First-principles data

DFT (r2SCAN) run on Mg12PtIn3 (P4/mmm) finished: unit-cell volume = 335.5 Å³, number of formula units Z = 1
DFT (PBEsol) run on AuSnSb (F-43m) finished: unit cell volume = 304.6 Å³, number of atoms in the cell = 12, volume per atom = 25.38 Å³
DFT (r2SCAN) run on Ba2MnRuO6 (R-3m) finished: unit cell volume (hexagonal axes, 60 atoms) = 820.2 Å³, volume per atom = 13.67 Å³
SevenNet-0+D3(BJ) (machine-learned potential) run on MgZn3S2Se2 (Pm) finished: unit cell volume (8 atoms) = 174.4 Å³
r²SCANh run on AlNb8B7O32 (I-42m) finished: unit cell volume = 865.0 Å³, number of atoms in the cell = 96
hybrid DFT (HSE06) run on TeO3 (R-3c) finished: volume of the conventional unit cell (hexagonal axes, 24 atoms) = 276.9 Å³
r²SCAN+rVV10 run on As4Te3S3 (P2_1/m) finished: conventional cell volume (20 atoms) = 522.8 Å³
DFT (PBEsol) run on RbKSeS (P3m1) finished: cell volume = 133.8 Å³, number of atoms in the cell = 4
HSE06+D3 run on Na2In2GeSe6 (Cc) finished: volume of the conventional unit cell = 1188 Å³, number of formula units Z = 4, volume per atom = 27.01 Å³
PET-OMat-S (machine-learned potential) run on AgHg2GaS4 (I-42m) finished: conventional cell volume (Z = 2) = 391.8 Å³
TM run on ZrGaGe2 (I4/mmm) finished: volume of the conventional unit cell = 137.7 Å³, number of atoms in the cell = 8
AM05 run on BNbO4 (I-4) finished: unit-cell volume (Z = 2) = 219.2 Å³
MACE-MPA-0 (machine-learned potential) run on Ti5C4 (I4/m) finished: unit cell volume (Z = 2) = 203.3 Å³
DFT (PBEsol) run on BaBiSbB2O7 (R3) finished: unit cell volume (hexagonal axes, Z = 3) = 504.3 Å³
DFT (r2SCAN) run on TlBaO3 (Imma) finished: cell volume (Z = 4) = 315.8 Å³
DFT-LDA run on Ti2NbVO8 (C2/m) finished: cell volume (24 atoms) = 248.1 Å³